Calculated properties

At the HSE level, TaRu4Au (F-43m) (remark: without LO-TO splitting) shows a top zone-centre optical mode of 319 cm^-1.
At the LDA level, Cs3Ag2Br (P4/mmm, no. 123) (remark: without LO-TO splitting) shows a top zone-centre optical mode of 91 cm^-1.
At the r²SCAN level, calcium thiocyanate (Ca(SCN)2) (C2/c, no. 15) (remark: without LO-TO splitting) shows a top zone-centre optical mode of 2088 cm^-1.
At the CHGNet 0.3.0+D3(BJ) (machine-learned potential) level, C4H8I4Sn (P-421c) (at 6 GPa) (remark: without LO-TO splitting) shows a top zone-centre optical mode of 3097 cm^-1.